Simulation summary

Formula; Space group; Theory; Result
Sb3AsS6; Cmc21; r2SCAN+rVV10 shifted to the HSE06 gap; "refractive index at 589 nm (along a) 3.30; refractive index at 589 nm (along b) 3.60; refractive index at 589 nm (along c) 3.45"
DyNd2Tl3S6; C2/m; r2SCAN+rVV10 shifted to the HSE06 gap; "refractive index at 589 nm (along b) 2.76; refractive index at 589 nm (along a) 2.76; refractive index at 589 nm (perpendicular to the ab plane) 2.82"